| Formula | Space group | Theory | Electron effective mass m* [m₀] |
|---|---|---|---|
| Sr3BiN | P6_3/mmc | r²SCAN+rVV10 | 0.12 |
| LuBiC3N6 | R3 | mTASK | 1.03 |